Computed values

formula, symmetry, system, theory, remark, result
C12H11ClN4O4, P-1, -, r2SCAN+rVV10, -, hole mass (at 3° from a) 5.2 m_e; hole mass (along b) 45 m_e
Zr2TaRu6Sn3, Cmmm, -, AM05, doubtful: it includes the strain energy of another functional's geometry, formation energy -0.38 eV/atom
Sn2Pt9Cr, No. 123, -, r2SCAN meta-GGA, -, formation energy -0.35 eV/atom
monolayer α-In2Se3 (tetrahedral In down) on Ir(100), -, -, r2SCAN+rVV10, the sheet didn't stay whole, unrelaxed work of separation 2.54 J/m²; spacing 2.11 Å; work function of the contact 5.74 eV; change of vacuum level on adding the sheet -0.413 eV
PaBa3NaO6, No. 167, at 300 kelvin, r2SCAN meta-GGA, -, frequency below which heat is carried in 100 nm grains (50%) 50 cm-1; frequency below which heat is carried in 100 nm grains (90%) 393 cm-1
Nb2BaO6, No. 12, at 600 kelvin, r2SCAN meta-GGA, -, frequency below which heat is carried (50%) 75 cm-1; frequency below which heat is carried (90%) 584 cm-1
Co3Si, No. 225, -, r2SCAN meta-GGA, -, net magnetic moment 1.07 μB/atom
CoSbSe, No. 10, -, r2SCAN meta-GGA, -, states at Fermi level with spin-orbit coupling 0.44 per eV per atom